Simulation summary

alpha-Mn-type Ti$_5$Re$_{24}$ was studied in r²SCAN, where its unscreened plasma energy of free electrons equals 1.69 eV, its sunlight absorbed by an opaque piece equals 38 %, its daylight through a 10 nm film equals 11 % and its mean interband ε2 from 800 to 2500 nm equals 51.
V$_3$Pd$_{13}$ [Amm2] was studied in r²SCAN, where its volume equals 14.7 Å³/atom.
InAl$_4$BP$_6$ [P3m1] was studied in GGA-PBEsol, where its formation energy equals -0.32 eV/atom.
Within r2SCAN+rVV10, a rhombohedral KHoS$_2$(10$\bar{1}$4)/cubic SrTiO$_3$(110) junction is found to have a work of separation of 0.777 J/m², a shortest distance across of 2.22 Å and an interface dipole of 0.0133 eV.